BiF5 in #87, Hf replacing Bi (Hf_{Bi}) / hybrid DFT (HSE06) / (+1/0) thermodynamic transition level above the valence band edge 1.11 eV / (+1/0) thermodynamic transition level below the conduction band edge 3.00 eV / (0/−1) thermodynamic transition level above the valence band edge 2.71 eV / (0/−1) thermodynamic transition level below the conduction band edge 1.40 eV
SrY2Si3O10 in P-1, Si vacancy, site 2i at 0.17 0.23 0.04 / hybrid DFT (HSE06) / (0/−2) thermodynamic transition level above the valence band edge 2.66 eV / (0/−2) thermodynamic transition level below the conduction band edge 4.15 eV / (−2/−4) thermodynamic transition level above the valence band edge 3.72 eV / (−2/−4) thermodynamic transition level below the conduction band edge 3.09 eV
orthopyroxene MgGeO3, O vacancy (V_{O}), Wyckoff site 8c, atomic coordinates 0.03, 0.69, 0.49 / DD-RSH-CAM (remark: further charges may be stable) / (+2/0) thermodynamic transition level above the valence band edge 4.16 eV / (+2/0) thermodynamic transition level below the conduction band edge 2.99 eV
melt-quenched amorphous Hf33.33O66.67, electrons trapped by the film itself, site-averaged / DFT (r2SCAN) (remark: the same calculation in HSE06 failed its lab check; a learned potential made the glass) / (0/−1) thermodynamic transition level above the valence band edge 4.19 eV / (−1/−2) thermodynamic transition level above the valence band edge 4.08 eV / (0/−2) thermodynamic transition level above the valence band edge 4.14 eV
Ba2Y(CO3)2F3 in #60, F on the O site (F_{O}), on the 8d position, fractional coordinates 0.09, 0.48, 0.89 / r2SCAN with HSE06 band edges (remark: further charges may be stable) / (+1/−1) thermodynamic transition level above the valence band edge 3.93 eV / (+1/−1) thermodynamic transition level below the conduction band edge 3.44 eV
Ca2BiGaO6 in #14, O vacancy (V_{O}), site multiplicity 4, Wyckoff letter e, coordinates 0.26 0.7 0.05 / DD-RSH-CAM (remark: further charges may be stable) / (+2/+1) thermodynamic transition level above the valence band edge 2.48 eV / (+2/+1) thermodynamic transition level below the conduction band edge 1.13 eV / (+1/0) thermodynamic transition level above the valence band edge 2.55 eV / (+1/0) thermodynamic transition level below the conduction band edge 1.06 eV
RbYO2 in #166, Zr replacing Y (Zr_{Y}) / r2SCAN with HSE06 band edges (remark: further charges may be stable) / (+1/0) thermodynamic transition level above the valence band edge 4.60 eV / (+1/0) thermodynamic transition level below the conduction band edge 0.56 eV
Er2MgSe4 spinel, H interstitial defect (H_{i}) / r2SCAN+rVV10 with HSE06 band edges (remark: 4f levels left out) / (+1/−1) thermodynamic transition level above the valence band edge 1.37 eV / (+1/−1) thermodynamic transition level below the conduction band edge 0.81 eV